{"compound": "ZnAs2", "space_group": "P43212", "system": "O on As's site, site 8b at 0.0 0.98 0.87", "method": "r²SCAN with HSE06 band edges", "(1+/0) defect level above the top of the valence band [eV]": 0.62, "(1+/0) defect level below the bottom of the conduction band [eV]": 1.11, "(0/1−) defect level above the top of the valence band [eV]": 0.90, "(0/1−) defect level below the bottom of the conduction band [eV]": 0.84}
{"compound": "Sc6WO12", "space_group": "#148", "system": "native O interstitial", "method": "r²SCAN with HSE06 band edges", "zero-phonon energy for electron capture at a centre of charge +1 [eV]": 3.53, "relaxation energy for electron capture in charge state +1 [eV]": 0.98, "avg. phonon energy (e⁻ capture at q = +1) [meV]": 63, "lower limit of the Huang-Rhys parameter for electron capture at q = +1": 15.5, "classical barrier for nonradiative electron capture in the +1 charge state [eV]": 1.67, "emission peak energy for radiative electron capture in charge state +1 [eV]": 2.56}
{"compound": "Sn3IrS8", "space_group": "C2/m", "method": "r²SCAN+rVV10", "worst-axis ρ0λ [×10⁻¹⁶ Ω m²]": 81.3}
{"compound": "Sr2CaRhO6", "space_group": "#14", "method": "HSE06", "calculated minimum direct band gap [eV]": 1.42}